r2SCAN+U+rVV10 gives Fe2O(CO3)2 [C2/c] an average spin moment per Fe atom including induced moments of 5 μB.